First-principles data

Formula	Space group	Method	Volume of the unit cell [Å³]	Number of atoms in the cell
CdTe	P4_2/mnm	PET-OMat-S (machine-learned potential)	306.6	8